Simulation summary

formula & symmetry & functional & Fe-site V$_{zz}$ [×10²¹ V/m²] \\
\hline
FeIr$_2$ & C2/m, no. 12 & r²SCAN & 0.80 \\